r2SCAN gives the 193Ir Mössbauer parameters of Ga5Ir3Ca2 in Ibam, #72 a mean isomer shift against Ir metal of -0.09 mm/s.